Computed values

monoclinic O5 Se1 U1 (P21/m, no. 11) | r2SCAN+rVV10 (remark: has imaginary modes; without LO-TO splitting) | maximum zone-center phonon frequency (no LO-TO splitting) 949 cm⁻¹
Mo (Im-3m), -1.5% biaxial strain in the (111) plane | PET-MAD-S 1.6 (machine-learned potential) | E<sub>strain</sub> 7.336 meV/atom | average in-plane normal stress (+ tensile, − compressive) -4.904 GPa
(100) D03 AlFe<sub>3</sub> surface, outermost layer FeAl, subsurface 2 Fe | r²SCAN | workfunction 3.76 eV
ZrPdCuAl (F-43m) | r²SCAN | R(450 nm) 39 % | R(550 nm) 40 % | R(633 nm) 48 % | R(650 nm) 51 %